First-principles data

Compound & Space group & Method & Result \\
\hline
InPd$_{2}$Sc$_{2}$ & Immm & r2SCAN & electric field gradient (EFG) V$_{zz}$ at scandium nuclei 1.08 ×10²¹ V/m²; EFG asymmetry parameter η at the Sc site 0.53; absolute value of eQV_zz/h at the scandium nucleus 5.73 MHz; highest ν$_{NQR}$(Sc) 1.19 MHz; electric field gradient (EFG) V$_{zz}$ at palladium nuclei 14.2 ×10²¹ V/m²; EFG asymmetry parameter η at the Pd site 0.15 \\
La3HfBi5 & P63/mcm & r2SCAN+rVV10 & electric field gradient (EFG) V$_{zz}$ at lanthanum nuclei 2.65 ×10²¹ V/m²; EFG asymmetry parameter η at the La site 0.17; absolute value of eQV_zz/h at the lanthanum nucleus 13.2 MHz; highest ν$_{NQR}$(La) 2.82 MHz; electric field gradient (EFG) V$_{zz}$ at hafnium nuclei -15.9 ×10²¹ V/m²; EFG asymmetry parameter η at the Hf site 0.00 \\
AgCrSe2 & R-3m & r2SCAN & electric field gradient (EFG) V$_{zz}$ at silver nuclei -19.2 ×10²¹ V/m²; EFG asymmetry parameter η at the Ag site 0.00; electric field gradient (EFG) V$_{zz}$ at chromium nuclei 1.22 ×10²¹ V/m²; EFG asymmetry parameter η at the Cr site 0.00; absolute value of eQV_zz/h at the chromium nucleus 4.43 MHz; highest ν$_{NQR}$(Cr) 2.22 MHz \\
Mn$_{2}$CrB$_{4}$ & Immm & r2SCAN & electric field gradient (EFG) V$_{zz}$ at chromium nuclei -2.29 ×10²¹ V/m²; EFG asymmetry parameter η at the Cr site 0.69; absolute value of eQV_zz/h at the chromium nucleus 8.31 MHz; highest ν$_{NQR}$(Cr) 4.47 MHz; electric field gradient (EFG) V$_{zz}$ at manganese nuclei -0.65 ×10²¹ V/m²; EFG asymmetry parameter η at the Mn site 0.40 \\
Ni$_{2}$LaSrSb$_{2}$ & P-3m1 & r2SCAN & electric field gradient (EFG) V$_{zz}$ at strontium nuclei -2.20 ×10²¹ V/m²; EFG asymmetry parameter η at the Sr site 0.00; absolute value of eQV_zz/h at the strontium nucleus 16.2 MHz; highest ν$_{NQR}$(Sr) 2.70 MHz; electric field gradient (EFG) V$_{zz}$ at lanthanum nuclei -3.19 ×10²¹ V/m²; EFG asymmetry parameter η at the La site 0.00 \\
Ba$_{4}$Se$_{2}$BrCl & P2/m & r2SCAN+rVV10 & electric field gradient (EFG) V$_{zz}$ at bromine nuclei -2.00 ×10²¹ V/m²; EFG asymmetry parameter η at the Br site 0.28; absolute value of eQV_zz/h at the bromine nucleus 15.0 MHz; highest ν$_{NQR}$(Br) 7.58 MHz; electric field gradient (EFG) V$_{zz}$ at chlorine nuclei -0.65 ×10²¹ V/m²; EFG asymmetry parameter η at the Cl site 0.35 \\
Tl4SeS2 & Cmcm & r2SCAN+rVV10 & electric field gradient (EFG) V$_{zz}$ at selenium nuclei -23.0 ×10²¹ V/m²; EFG asymmetry parameter η at the Se site 0.63; electric field gradient (EFG) V$_{zz}$ at sulfur nuclei 11.7 ×10²¹ V/m²; EFG asymmetry parameter η at the S site 0.07; absolute value of eQV_zz/h at the sulfur nucleus 19.7 MHz; highest ν$_{NQR}$(S) 9.85 MHz \\
BaFeAgP & P4/nmm & r2SCAN & electric field gradient (EFG) V$_{zz}$ at barium nuclei -12.1 ×10²¹ V/m²; EFG asymmetry parameter η at the Ba site 0.03; absolute value of eQV_zz/h at the barium nucleus 69.0 MHz; highest ν$_{NQR}$(Ba) 34.5 MHz; electric field gradient (EFG) V$_{zz}$ at iron nuclei 0.64 ×10²¹ V/m²; EFG asymmetry parameter η at the Fe site 0.41 \\